GGA-PBEsol run on NaLiInGaS₄ in No. 5 finished: energy relative to the I-4 ordering = 41.25 meV per atom
r2SCAN meta-GGA run on Li₂BeSiTe₄ in No. 40 (remark: doubtful: it relaxed to a cell whose proportions differ from the given one's by over 8%) finished: energy relative to the I-4 ordering = 138.3 meV per atom